Formula, Space group, Method, Result
C15 ScIr2, Fd-3m, DFT (r2SCAN), unit cell volume (Z = 8) 398.4 Å³; volume per atom 16.60 Å³
RbAlO2, Pna21, MACE-MPA-0 (machine-learned potential), volume of the conventional unit cell 261.0 Å³; number of atoms in the cell 16
ScInCrWO8, P3m1, DFT-PBEsol, unit cell volume (12 atoms) 202.7 Å³
Sr6N3Br2Cl, P-3m1, DFT (r2SCAN), conventional cell volume (Z = 1) 288.4 Å³; volume per atom 24.03 Å³
FePd3Ni4, Immm, DFT-PBEsol, unit cell volume 195.6 Å³; number of atoms in the cell 16
Mo4Ru5Rh3Co4, Fmm2, DFT-PBEsol, unit cell volume 829.8 Å³; number of atoms in the cell 64; volume per atom 12.96 Å³
Li4Sr4Ga3AlN8, Pm, DFT (r2SCAN), unit-cell volume (60 atoms) 771.6 Å³
TiCrMo, Imma, DFT (LDA), cell volume V (Z = 4) 172.3 Å³
Mo2SSe2Te, P3m1, PBE+D3(BJ), cell volume 120.1 Å³; number of formula units Z 1; volume per atom 20.02 Å³
HfCo2BSi, I4mm, hybrid DFT (HSE06), unit cell volume 114.3 Å³; number of formula units Z 2; volume per atom 11.43 Å³
Zr2PSe2, C2/m, DFT (LDA), cell volume V 210.1 Å³; number of formula units Z 2; volume per atom 21.01 Å³
SnNF, F-43m, vdW-DF-C09, unit cell volume 148.4 Å³; number of formula units Z 4; volume per atom 12.36 Å³
Hf4MnRu3, Pmmm, DFT (r2SCAN), volume of the unit cell 132.2 Å³; number of atoms in the cell 8
GaTiN2, P3m1, DFT (r2SCAN), volume of the conventional unit cell (Z = 1) 43.52 Å³; volume per atom 10.88 Å³
zinc-blende ZnS, F-43m, SevenNet-l3i5 (machine-learned potential), unit cell volume (8 atoms) 161.9 Å³
HfTiN2, R3m, DFT-PBEsol, cell volume (hexagonal axes) 157.0 Å³; number of atoms in the cell 12
InTe3, Cmcm, rev-vdW-DF2, volume of the conventional unit cell (16 atoms) 494.7 Å³
SiC, R-3m, DFT-PBEsol, "conventional cell volume (hexagonal axes, Z = 6) 131.1 Å³; volume per atom 10.93 Å³"
AgAuCdO4, P-1, MACE-MPA-0 (machine-learned potential), unit cell volume (14 atoms) 185.2 Å³; volume per atom 13.23 Å³
Ca3Cu2V3O12, I41/acd, r2SCAN+U, unit-cell volume 1918 Å³; number of atoms in the cell 160
K2Sb2STeSe2, P1, DFT (r2SCAN), unit cell volume (8 atoms) 275.7 Å³
Sr4AsP, Cmcm, hybrid DFT (HSE06), unit cell volume 770.6 Å³; number of atoms in the cell 24
Cs2SnBrClI4, I4mm, DFT-PBEsol, volume of the conventional unit cell 724.3 Å³; number of formula units Z 2
MgNbOsAl, F-43m, DFT (r2SCAN), unit cell volume (Z = 4) 247.7 Å³; volume per atom 15.48 Å³